Simulation summary

Calculations on Si: silicon with 2 Cu and 1 H added, in charge state −1, structure 8ad61a with PBEsol yield a total energy change from the initial state of -0.40 eV.